Computed values

HSE06 gives the (0001) surface plane of NaInO₂ in R3̄m (a half layer of Na termination above O, from the bulk band edges) a surface electron affinity (EA) of -0.3 eV. r²SCAN predicts that the (010) surface plane of Na₂MgCl₄ in Pbam (Cl termination above Mg, from the bulk band edges) has a surface electron affinity (EA) of 2.0 eV. r²SCAN+rVV10 gives the (312̄) surface plane of SbS₂ in C2/m (S termination above S, S and SbS, from the bulk band edges) a surface electron affinity (EA) of 3.9 eV. HISS gives the (100) surface plane of Ti₂Te₃ in C2/m (d_slab = 12.0 Å) (remark: doubtful) a surface electron affinity (EA) of 4.3 eV. r²SCAN predicts that the (110) surface plane of petedunnite (CaZnSi₂O₆) (O termination above Zn, from the bulk band edges) has a surface electron affinity (EA) of 2.7 eV. HSE12 gives a freestanding sheet of BiInSb₂Te₆ (remark: doubtful) an electron affinity (EA) of 4.7 eV. HSE06 gives the (001) surface of Sr2ScSbO6 in P21/c (ending in Sr2O2 over 2 O, from the bulk band edges) a surface electron affinity (EA) of -0.6 eV. HSE06 predicts that the (110) surface plane of MgCrO₄ in C2/m (a half layer of O termination above a half layer of O and Cr, from the bulk band edges) has a surface electron affinity (EA) of 5.6 eV.